Calculated properties

We ran HSE06+SOC on n-type carriers in Bi2(CO3)3 in I213 and found that its Seebeck coefficient S at T = 900 K and doping concentration 1e+18 cm⁻³ is -751 uV/K, its Seebeck coefficient S at T = 900 K and doping concentration 1e+19 cm⁻³ is -552 uV/K, its Seebeck coefficient S at T = 900 K and doping concentration 1e+20 cm⁻³ is -354 uV/K and its Seebeck coefficient S at T = 900 K and doping concentration 1e+21 cm⁻³ is -161 uV/K.